According to r2SCAN, Cu2TiSn (Pmmn) has a copper 3d density of states at the Fermi energy per eV per copper atom of 0.11, a titanium 3d density of states at the Fermi energy per eV per titanium atom of 1.64, a tin 5s density of states at the Fermi energy per eV per tin atom of 0.014 and a tin 5p density of states at the Fermi energy per eV per tin atom of 0.18.